Computed values

Compound, Space group, Method, Result
monoclinic nickel iron oxide Ni13Fe2O16, No. 12, HSE06, unit cell volume 579.7 Å³; number of formula units Z 2; volume per atom 9.350 Å³
cubic Mg3Ga intermetallic, No. 221, HSEsol, unit cell volume (Z = 1) 80.31 Å³
PtAl5, C2/m, PBEsol, unit-cell volume (12 atoms) 183.9 Å³
cubic perovskite CsCaF3, -, PBE+D3(BJ), unit cell volume 94.90 Å³; number of formula units Z 1